Mo5N6 (space group P6_322); r²SCAN; volume 10 Å³/atom